DFT results

- Sc4InSe6 [Cmcm]: r2SCAN energy above the ground-state hull 114 meV per atom, E_coh per atom 4.74 eV atom⁻¹, DOS at the Fermi level 0.28 per eV per atom, bare Sommerfeld coefficient 7.3 mJ/(mol K²), calculated density 4.94 g/cc
- NbAu₃ [P4/mmm, No. 123]: r2SCAN energy above the ground-state hull 3 meV per atom, E_coh per atom 4.30 eV atom⁻¹, DOS at the Fermi level 0.53 per eV per atom, bare Sommerfeld coefficient 5.04 mJ/(mol K²), calculated density 16.23 g/cc, formation enthalpy with spin-orbit coupling -0.138 eV atom⁻¹
- Sc₆GeSi₂Se₃ [C2/m, No. 12]: r2SCAN energy above the ground-state hull 51 meV per atom, E_coh per atom 5.10 eV atom⁻¹, DOS at the Fermi level 0.16 per eV per atom, bare Sommerfeld coefficient 4.6 mJ/(mol K²), calculated density 4.24 g/cc
- SrCuAu2 [R-3m]: r2SCAN energy above the ground-state hull 98 meV per atom, E_coh per atom 3.63 eV atom⁻¹, DOS at the Fermi level 0.25 per eV per atom, bare Sommerfeld coefficient 2.36 mJ/(mol K²), calculated density 9.99 g/cc, formation enthalpy with spin-orbit coupling -0.498 eV atom⁻¹
- SrIn₇ [Fm-3m, No. 225]: r2SCAN energy above the ground-state hull 87 meV per atom, E_coh per atom 2.50 eV atom⁻¹, DOS at the Fermi level 0.53 per eV per atom, bare Sommerfeld coefficient 9.92 mJ/(mol K²), calculated density 6.75 g/cc
- Pd₅CuBi₂ [Pmma, No. 51]: r2SCAN energy above the ground-state hull 49 meV per atom, E_coh per atom 3.80 eV atom⁻¹, DOS at the Fermi level 0.49 per eV per atom, bare Sommerfeld coefficient 9.20 mJ/(mol K²), calculated density 12.33 g/cc, formation enthalpy with spin-orbit coupling -0.125 eV atom⁻¹
- Sc2NiPt [Amm2]: r2SCAN energy above the ground-state hull 41 meV per atom, E_coh per atom 5.46 eV atom⁻¹, DOS at the Fermi level 0.74 per eV per atom, bare Sommerfeld coefficient 6.96 mJ/(mol K²), calculated density 8.09 g/cc, formation enthalpy with spin-orbit coupling -0.857 eV atom⁻¹
- Ti2Co2In [Immm]: r2SCAN energy above the ground-state hull 202 meV per atom, E_coh per atom 4.40 eV atom⁻¹, DOS at the Fermi level 0.64 per eV per atom, bare Sommerfeld coefficient 7.50 mJ/(mol K²), calculated density 7.24 g/cc
- Sc₅Pd₆Cu [Immm, No. 71]: r2SCAN energy above the ground-state hull 45 meV per atom, E_coh per atom 4.85 eV atom⁻¹, DOS at the Fermi level 0.60 per eV per atom, bare Sommerfeld coefficient 17.0 mJ/(mol K²), calculated density 7.53 g/cc
- Rh₅PdAl₆ [Immm, No. 71]: r2SCAN energy above the ground-state hull 32 meV per atom, E_coh per atom 5.50 eV atom⁻¹, DOS at the Fermi level 0.46 per eV per atom, bare Sommerfeld coefficient 13.1 mJ/(mol K²), calculated density 8.09 g/cc
- Y8Pt3Se4S [R-3m]: r2SCAN energy above the ground-state hull 52 meV per atom, E_coh per atom 5.72 eV atom⁻¹, DOS at the Fermi level 0.66 per eV per atom, bare Sommerfeld coefficient 25.0 mJ/(mol K²), calculated density 7.04 g/cc, formation enthalpy with spin-orbit coupling -1.772 eV atom⁻¹
- Hf₂MnRh [Fm-3m, No. 225]: r2SCAN energy above the ground-state hull 64 meV per atom, E_coh per atom 5.83 eV atom⁻¹, DOS at the Fermi level 0.25 per eV per atom, bare Sommerfeld coefficient 2.36 mJ/(mol K²), calculated density 13.07 g/cc, formation enthalpy with spin-orbit coupling -0.496 eV atom⁻¹
- Sr₂MnRh₂ [Immm, No. 71]: r2SCAN energy above the ground-state hull 12 meV per atom, E_coh per atom 3.82 eV atom⁻¹, DOS at the Fermi level 0.43 per eV per atom, bare Sommerfeld coefficient 5.10 mJ/(mol K²), calculated density 6.26 g/cc
- Y2N [R-3m]: r²SCAN+rVV10 energy above the ground-state hull 81 meV per atom, E_coh per atom 5.77 eV atom⁻¹, DOS at the Fermi level 0.34 per eV per atom, bare Sommerfeld coefficient 2.40 mJ/(mol K²), calculated density 5.07 g/cc
- La₃Ir₂Cu₂Ge₄ [Immm, No. 71]: r2SCAN energy above the ground-state hull 0.0 meV per atom, E_coh per atom 5.29 eV atom⁻¹, DOS at the Fermi level 0.55 per eV per atom, bare Sommerfeld coefficient 14.2 mJ/(mol K²), calculated density 9.06 g/cc, formation enthalpy with spin-orbit coupling -0.799 eV atom⁻¹
- PdAu5Ga4 [C2/m]: r2SCAN energy above the ground-state hull 30 meV per atom, E_coh per atom 3.50 eV atom⁻¹, DOS at the Fermi level 0.35 per eV per atom, bare Sommerfeld coefficient 8.4 mJ/(mol K²), calculated density 12.58 g/cc, formation enthalpy with spin-orbit coupling -0.248 eV atom⁻¹
- Ca₂BiSb₂ [Immm, No. 71]: r²SCAN+rVV10 energy above the ground-state hull 43 meV per atom, E_coh per atom 3.34 eV atom⁻¹, DOS at the Fermi level 0.44 per eV per atom, bare Sommerfeld coefficient 5.15 mJ/(mol K²), calculated density 5.90 g/cc, formation enthalpy with spin-orbit coupling -0.830 eV atom⁻¹
- W3Fe3N [Fd-3m]: r2SCAN energy above the ground-state hull 92 meV per atom, E_coh per atom 6.14 eV atom⁻¹, DOS at the Fermi level 0.75 per eV per atom, bare Sommerfeld coefficient 12.32 mJ/(mol K²), calculated density 14.13 g/cc, formation enthalpy with spin-orbit coupling -0.031 eV atom⁻¹
- Y₆Bi₂Sb₃Te [C2/m, No. 12]: r²SCAN+rVV10 energy above the ground-state hull 3 meV per atom, E_coh per atom 4.88 eV atom⁻¹, DOS at the Fermi level 0.19 per eV per atom, bare Sommerfeld coefficient 5.4 mJ/(mol K²), calculated density 6.66 g/cc, formation enthalpy with spin-orbit coupling -1.366 eV atom⁻¹
- ScPd₅As [P4/mmm, No. 123]: r2SCAN energy above the ground-state hull 0.0 meV per atom, E_coh per atom 4.65 eV atom⁻¹, DOS at the Fermi level 0.23 per eV per atom, bare Sommerfeld coefficient 3.71 mJ/(mol K²), calculated density 9.66 g/cc
- CsBiN [C2/m, No. 12]: r²SCAN+rVV10 energy above the ground-state hull 29 meV per atom, E_coh per atom 3.05 eV atom⁻¹, DOS at the Fermi level 0.34 per eV per atom, bare Sommerfeld coefficient 2.43 mJ/(mol K²), calculated density 5.71 g/cc, formation enthalpy with spin-orbit coupling -0.366 eV atom⁻¹
- LaRhAl₃ [I4mm, No. 107]: r2SCAN energy above the ground-state hull 73 meV per atom, E_coh per atom 4.76 eV atom⁻¹, DOS at the Fermi level 0.60 per eV per atom, bare Sommerfeld coefficient 7.05 mJ/(mol K²), calculated density 5.32 g/cc
- LaHfSn [P4/nmm]: r2SCAN energy above the ground-state hull 69 meV per atom, E_coh per atom 5.10 eV atom⁻¹, DOS at the Fermi level 0.53 per eV per atom, bare Sommerfeld coefficient 3.78 mJ/(mol K²), calculated density 8.38 g/cc, formation enthalpy with spin-orbit coupling -0.583 eV atom⁻¹
- Zr₆CO [P-31c, No. 163]: r2SCAN energy above the ground-state hull 40 meV per atom, E_coh per atom 6.57 eV atom⁻¹, DOS at the Fermi level 0.51 per eV per atom, bare Sommerfeld coefficient 9.68 mJ/(mol K²), calculated density 6.42 g/cc
- Ca₂Cu₃ [P-3m1, No. 164]: r²SCAN+rVV10 energy above the ground-state hull 41 meV per atom, E_coh per atom 3.41 eV atom⁻¹, DOS at the Fermi level 0.50 per eV per atom, bare Sommerfeld coefficient 5.85 mJ/(mol K²), calculated density 3.86 g/cc
- titanium tritelluride (TiTe₃) [Cmcm, No. 63]: r²SCAN+rVV10 energy above the ground-state hull 45 meV per atom, E_coh per atom 3.68 eV atom⁻¹, DOS at the Fermi level 0.29 per eV per atom, bare Sommerfeld coefficient 2.76 mJ/(mol K²), calculated density 6.47 g/cc, formation enthalpy with spin-orbit coupling -0.574 eV atom⁻¹
- ordered V₃Ge₀.₇₅Si₀.₂₅ [Pmmm, No. 47]: r2SCAN energy above the ground-state hull 0.0 meV per atom, E_coh per atom 4.94 eV atom⁻¹, DOS at the Fermi level 1.20 per eV per atom, bare Sommerfeld coefficient 11.28 mJ/(mol K²), calculated density 6.77 g/cc
- MgPuS₂ [P-3m1, No. 164]: r2SCAN energy above the ground-state hull 37 meV per atom, E_coh per atom 4.61 eV atom⁻¹, DOS at the Fermi level 0.10 per eV per atom, bare Sommerfeld coefficient 0.96 mJ/(mol K²), calculated density 6.90 g/cc, formation enthalpy with spin-orbit coupling -1.873 eV atom⁻¹
- BaAgZnIn₂ [Imm2, No. 44]: r2SCAN energy above the ground-state hull 57 meV per atom, E_coh per atom 2.60 eV atom⁻¹, DOS at the Fermi level 0.62 per eV per atom, bare Sommerfeld coefficient 7.30 mJ/(mol K²), calculated density 6.82 g/cc
- Ca₆Pd₅In [Immm, No. 71]: r2SCAN energy above the ground-state hull 77 meV per atom, E_coh per atom 3.56 eV atom⁻¹, DOS at the Fermi level 0.48 per eV per atom, bare Sommerfeld coefficient 13.6 mJ/(mol K²), calculated density 5.43 g/cc
- La₄Te₂SeS [P2/m, No. 10]: r²SCAN+rVV10 energy above the ground-state hull 3 meV per atom, E_coh per atom 5.57 eV atom⁻¹, DOS at the Fermi level 0.36 per eV per atom, bare Sommerfeld coefficient 6.72 mJ/(mol K²), calculated density 6.35 g/cc, formation enthalpy with spin-orbit coupling -2.100 eV atom⁻¹
- Ag₂TcF₈ [C2/m, No. 12]: r²SCAN+rVV10 energy above the ground-state hull 40 meV per atom, E_coh per atom 3.67 eV atom⁻¹, DOS at the Fermi level 0.37 per eV per atom, bare Sommerfeld coefficient 9.6 mJ/(mol K²), calculated density 5.06 g/cc